{"formula": "Se-doped PdGe(001)/Ge(111) interface (Se on Ge site)", "case": "1.2×10¹⁴ per cm²", "xc": "DFT (r2SCAN)", "remark": "an idealized interface; this method failed its lab check", "shift of the electron barrier (doped less clean) [eV]": 0.05}
{"formula": "Sn in place of Si at the interface of C54-TiSi2(010) on Si(001)", "case": "0.67×10¹⁴ per cm²", "xc": "DFT (r2SCAN)", "remark": "an idealized interface; this method failed its lab check", "shift of the electron barrier (doped less clean) [eV]": -0.01}
{"formula": "P substituting for Si at the C54-TiSi2(111)/Si(001) interface", "case": "1.12×10¹⁴ per cm²", "xc": "DFT (r2SCAN)", "remark": "an idealized interface; this method failed its lab check", "shift of the electron barrier (doped less clean) [eV]": -0.04}
{"formula": "Pt substituting for Co at the CoSi2(110)/Si(110) interface", "case": "0.8×10¹⁴ per cm²", "xc": "DFT (r2SCAN)", "remark": "an idealized interface; this method failed its lab check", "shift of the electron barrier (doped less clean) [eV]": -0.01}